r2SCAN run on BaScGa [P4/nmm] finished: absolute value of the nuclear quadrupole coupling constant of scandium = 14.0 MHz, highest-frequency Sc NQR line = 2.99 MHz, Vzz at the Ga nucleus = 4.73 ×10²¹ V/m², η of the EFG at Ga = 0.00, absolute value of the nuclear quadrupole coupling constant of gallium = 19.5 MHz, highest-frequency Ga NQR line = 9.77 MHz
r2SCAN run on AlV2Ti2 [I4/mmm] finished: absolute value of the nuclear quadrupole coupling constant of vanadium = 2.28 MHz, highest-frequency V NQR line = 0.486 MHz, Vzz at the Al nucleus = -0.83 ×10²¹ V/m², η of the EFG at Al = 0.45, absolute value of the nuclear quadrupole coupling constant of aluminum = 2.94 MHz, highest-frequency Al NQR line = 0.851 MHz